DFT results

Calculations on cubic Ba2HgTe (Fm-3m, #225) (wavelength: 800, thickness: 10) with PBEsol, for the best-conducting or the mean polarisation yield a lowest plasmon energy ħω_p (highest-conductivity or averaged polarization) of 1.98 eV.
With GGA-PBEsol, we obtain for cubic ZnIn2 (Fm-3m, #225) a Drude ħω_p (rms average over x, y and z) of 8.600 eV, a ⟨ρλ⟩ (orientational average) of 8.997 10⁻¹⁶ Ω m², a Voigt-Reuss-Hill Poisson ratio ν_VRH of 0.379, a longitudinal acoustic velocity (polycrystalline average) of 3.075 km s⁻¹, a vt (polycrystal) of 1.358 km s⁻¹ and a ΘD (elastic) of 160.7 K.
Calculations on B20 FeGe with GGA-PBE yield an E_f of -0.1 eV atom⁻¹.
Calculations on monoclinic V2SIBr (P2/m, #10) (transition: Néel) with r2SCAN+rVV10 fit to orders yield a paramagnetic Curie temperature θp by total-energy mapping of magnetic orders of -1225 K, a magnon band width W_mag (fit to spin configurations) of 205 meV and a magnon velocity from energy mapping of 59.3 km s⁻¹.
Calculations on rhombohedral TlScO2 (R-3m, #166) with derived from perturbation theory for the dielectric response (r2SCAN) yield a maximum refractive index n over all polarization directions of 2.99 and a maximum principal value of the scandium Born effective charge tensor of 4.35 e.
With GGA-PBEsol, we obtain for rock-salt TiN an E_f of -1.9 eV atom⁻¹. Experiment gives it a formation enthalpy of -80 kcal/mol (298 K).
Calculations on Sr3Au3Sb4 (I-43d) with GGA-PBE yield a theoretical density of 7.85 g/cc, a decomposition energy ΔEd (compound minus competing phases) of 121 meV per atom, an atomization energy per atom of 3.16 eV atom⁻¹ and a N(EF) of 0.91 per eV per atom.
Calculations on trigonal Hg3Sb2O6 (P-31m, #162) with r2SCAN+rVV10 yield a magnetic moment per atom of 0.0 μB/atom.
With PBE force theorem, we obtain for MnTcO3 (P-1) (transition: Néel) a paramagnetic Curie temperature θp (force theorem) of -471 K.
With r²SCAN, we obtain for hexagonal BaSn3O4 (P-62c, #190) a magnetic moment per atom of 0.0 μB/atom.
Calculations on hexagonal TiReSi (P-62m, #189) with GGA-PBE yield a theoretical density of 10.03 g/cc, a decomposition energy ΔEd (compound minus competing phases) of -187 meV per atom, an atomization energy per atom of 6.62 eV atom⁻¹ and a N(EF) of 0.23 per eV per atom.
Calculations on cubic Tl2PdCl6 (Fm-3m, #225) (temperature: 600, doping: 21) with scattering in proportion to the density of states in r2SCAN with spin-orbit coupling yield a Seebeck coefficient α with DOS-proportional scattering at an n-type doping level of 10²¹ cm⁻³ and 600 K of -26 μV/K and a p-type Seebeck coefficient S (p = 10²¹ cm⁻³, T = 600 K, τ⁻¹ ∝ DOS) of 256 μV/K.
Calculations on KPt2In6Ga3 (P6/mmm) with r²SCAN yield a magnetic moment per atom of 0.0 μB/atom.
Calculations on Na2AgF4 (P21/c) with r²SCAN yield an average volume per atom of 13 Å³/atom.
Calculations on BaLa3Bi4 (Pm-3m) with isotropic Eliashberg theory in r2SCAN yield a superconducting critical temperature Tc (isotropic Migdal–Eliashberg, r2SCAN) of 0.0 K.
Calculations on triclinic Cd(OH)Cl·2H2O (P1, #1) with r2SCAN+rVV10 yield a magnetic moment per atom of 0.0 μB/atom.